[r2SCAN+rVV10] orthorhombic PdCa2Ba (Cmcm, #63): magnetic moment per formula unit = 0.00 μB
[r2SCAN+rVV10] monoclinic SnBiLaS5 (P2/m, #10): magnetic moment per formula unit = 0.00 μB
[r2SCAN+U+rVV10] tetragonal strontium nickel molybdate (Sr2NiMoO6) (I4/m, #87): magnetic moment per formula unit = 0.00 μB
[r2SCAN+D4] monoclinic LaCCl (C2/m, #12): magnetic moment per formula unit = 0.00 μB
[r²SCAN] cubic Cr2W (Fd-3m, #227): magnetic moment per formula unit = 0.00 μB
[rev-vdW-DF2] rhombohedral RuAg2Br6 (R-3, #148): magnetic moment per formula unit = 1.81 μB
[optB86b-vdW] hexagonal GaMnO3 (P6_3/mmc, #194) (remark: another spin order may be lower): magnetic moment per formula unit = 4.0 μB
[r²SCAN] brownmillerite In2Sr2O5: magnetic moment per formula unit = 0.00 μB
[r2SCAN+rVV10] rhombohedral ZnCePN (R-3m, #166): magnetic moment per formula unit = 0.00 μB
[r2SCAN+rVV10] Sr2Eu2SbAsO (I4mm): magnetic moment per formula unit = 14.0 μB
[r²SCAN] KLiSe (P4/nmm): magnetic moment per formula unit = 0.00 μB
[PBEsol+U] tetragonal MnMoSr2O6 (P4/mmm, #123) (remark: another spin order may be lower): magnetic moment per formula unit = 4.72 μB
[r2SCAN+U] triclinic Li3FeVP2O10H2 (P1, #1): magnetic moment per formula unit = 0.00 μB
[r2SCAN+rVV10] tetragonal ZrPdF8 (P4/mmm, #123) (remark: the magnetic order is undecided): magnetic moment per formula unit = 2.0 μB
[PBE] W2MnB2 (Pbam): magnetic moment per formula unit = 0.00 μB
[r²SCAN] orthorhombic PtRe6Zr2 (Immm, #71): magnetic moment per formula unit = 0.00 μB
[r²SCAN] tetragonal Al2GaRu2 (I4mm, #107): magnetic moment per formula unit = 0.00 μB
[r²SCAN] silver orthoborate-II (R-3c, #167): magnetic moment per formula unit = 0.00 μB
[r²SCAN] BaIrGe3 (Cmmm): magnetic moment per formula unit = 0.00 μB
[vdW-DF2] Fe2VSn (Fm-3m) (remark: in its own antiferromagnetic order): magnetic moment per formula unit = 0.00 μB
[PBEsol] rhombohedral Fe17Y2 (R-3m, #166): magnetic moment per formula unit = 30.00 μB
[PBE] RhCo (R-3m) (remark: another spin order may be lower): magnetic moment per formula unit = 2.43 μB
[r²SCAN] hexagonal Co6MgGe6 (P6/mmm, #191): magnetic moment per formula unit = 0.00 μB
[r2SCAN+rVV10] tetragonal Bi2Mg5Te2 (I-42d, #122): magnetic moment per formula unit = 0.00 μB